{"compound": "B2 YAu", "space_group": "Pm-3m", "method": "GGA-PBEsol", "density of states within about 0.2 eV of the Fermi energy [states/eV per atom]": 0.607, "mean Fermi velocity ⟨vF⟩ [10⁵ m/s]": 6.100, "Voigt–Reuss–Hill shear modulus [GPa]": 32.66, "VRH Young's modulus [GPa]": 88.02, "C11 [GPa]": 131.6, "C12 [GPa]": 78.67}
{"compound": "Co2GaAl (110) surface", "space_group": "P4/mmm", "system": "film thickness 4.1 Å", "method": "GGA-PBE", "density of states within about 0.2 eV of the Fermi energy [states/eV per atom]": 1.607}
{"compound": "D022 titanium trialuminide", "space_group": "I4/mmm", "system": "+2% uniaxial deformation along [110], cell otherwise fixed", "method": "GGA-PBE", "density of states within about 0.2 eV of the Fermi energy [states/eV per atom]": 0.472, "mean Fermi velocity ⟨vF⟩ [10⁵ m/s]": 4.376, "strain energy [meV atom⁻¹]": 4.555, "uniaxial stress (tension positive) [GPa]": 4.866}
{"compound": "CsTiBr3", "space_group": "P63/mmc", "method": "LDA", "density of states within about 0.2 eV of the Fermi energy [states/eV per atom]": 0.583}
{"compound": "CoBN2", "space_group": "P-3m1", "system": "at 8 GPa", "method": "rev-vdW-DF2", "density of states within about 0.2 eV of the Fermi energy [states/eV per atom]": 0.324}
{"compound": "Nb4TiN5", "space_group": "I4/mmm", "system": "biaxially strained by +1% in the (100) plane", "method": "r2SCAN+D3(BJ)", "remark": "doubtful", "density of states within about 0.2 eV of the Fermi energy [states/eV per atom]": 0.424}
{"compound": "Pt", "space_group": "Fm-3m", "system": "+1.5% uniaxial strain along [110]", "experiment": "unstrained Pt (Fm-3m): plasma energy = 5.1 eV", "method": "r²SCAN", "density of states within about 0.2 eV of the Fermi energy [states/eV per atom]": 1.721, "mean Fermi velocity ⟨vF⟩ [10⁵ m/s]": 4.383, "Drude plasma energy ħω_p averaged over directions [eV]": 8.829, "directionally averaged resistivity–mean free path product [10⁻¹⁶ Ω m²]": 3.682, "strain energy [meV atom⁻¹]": 1.192, "uniaxial stress (tension positive) [GPa]": 1.604}
{"compound": "fcc Ca", "space_group": "Fm-3m", "method": "GGA-PBEsol", "density of states within about 0.2 eV of the Fermi energy [states/eV per atom]": 1.286, "mean Fermi velocity ⟨vF⟩ [10⁵ m/s]": 3.621, "Drude plasma energy ħω_p averaged over directions [eV]": 4.071, "directionally averaged resistivity–mean free path product [10⁻¹⁶ Ω m²]": 12.00}